Calculated properties

Crystal; Symmetry; Theory; Remark; Result
rhombohedral Cu4PtCo; #166; MACE-MPA-0 (machine-learned potential); -; "unit cell volume (hexagonal axes) 279.7 Å³; number of atoms in the cell 18"
tetragonal ZrMgSc2As4; #139; BEEF-vdW; -; "unit cell volume 336.5 Å³; number of atoms in the cell 16"
monoclinic WLuO4; #13; r2SCAN+rVV10; -; unit cell volume (12 atoms) 139.6 Å³
cubic MnZrSr2O6; #225; GGA-PBEsol; not the ground state; "unit cell volume 488.1 Å³; number of atoms in the cell 40; volume per atom 12.20 Å³"
Cd4P6ICl; C2; PET-OMAD-S (machine-learned potential); -; "unit cell volume (24 atoms) 544.9 Å³; volume per atom 22.71 Å³"
CsK3Cd4Sb4; P2/m; PET-MAD-S 1.6+D3(BJ) (machine-learned potential); -; "unit cell volume 417.7 Å³; number of formula units Z 1; volume per atom 34.81 Å³"
tetragonal Zn2Na2O3; #96; HSE06; -; "unit cell volume 359.0 Å³; number of formula units Z 4"
cubic W4TaZr; #216; r²SCAN; -; "unit cell volume 428.4 Å³; number of formula units Z 4"